tetragonal ordered TiIn<sub>0.5</sub>Al<sub>0.5</sub> [P4/mmm, tetragonal] by PBEsol+DMFT -> electronic specific heat coefficient 5.788 mJ/(mol K²)
monoclinic Y<sub>2</sub>CoMnCSi<sub>2</sub> [Cm, monoclinic] by PBEsol+DMFT -> electronic specific heat coefficient 7.917 mJ/(mol K²)
CsK2RuCl8 [P2/m] by r²SCAN+rVV10 -> distance to the convex hull 50 meV per atom, atomisation energy per atom 3.19 eV/atom, DOS at the Fermi level 0.16 per eV per atom, band-structure Sommerfeld coefficient γ<sub>band</sub> 4.4 mJ/(mol K²), density ρ 3.07 g/cm3
tetragonal La<sub>2</sub>RuPt [P4/mmm, tetragonal] by r²SCAN -> distance to the convex hull 109 meV per atom, atomisation energy per atom 5.61 eV/atom, DOS at the Fermi level 0.27 per eV per atom, band-structure Sommerfeld coefficient γ<sub>band</sub> 2.56 mJ/(mol K²), density ρ 10.19 g/cm3, formation energy with SOC -0.624 eV/atom